crystal	space group	functional	∂P$_a$/∂T at constant strain at 300 K [MPa/K]	thermal pressure coefficient along the b axis at 300 K [MPa/K]	compressive thermal stress along c per unit temperature rise in a fixed cell at 300 K [MPa/K]
Al$_5$C$_3$N	P6$_3$mc, No. 186	r²SCAN	2.4	2.4	3.0
cristobalite-type BAsO$_4$	-	r²SCAN	0.85	0.85	0.74
Zr2Co2In	P4/mbm	r²SCAN	3.4	3.4	3.4
Ba$_3$V$_2$O$_8$	R$\bar{3}$m, No. 166	r²SCAN	3.7	3.7	2.7
CoNb$_3$S$_6$	P6$_3$22, No. 182	r²SCAN	2.3	2.3	2.2
alpha-Al2O3	R-3c	r²SCAN	4.2	4.2	4.3
BaGe$_2$O$_5$	Cmce, No. 64	r²SCAN	3.5	3.0	3.1